r²SCAN+D3(BJ) run on rhombohedral TiTe₂ (No. 166) finished: cell volume V (hexagonal axes, 9 atoms) = 251.8 Å³, volume per atom = 27.98 Å³
r²SCAN run on PtAsS (P213) finished: cell volume V (12 atoms) = 214.6 Å³
PBEsol run on orthorhombic YScAl₂N₄ (No. 65) finished: cell volume V (Z = 2) = 174.2 Å³
r²SCAN run on tetragonal FeAuSe₂ (No. 122) finished: cell volume V = 376.5 Å³, number of formula units Z = 4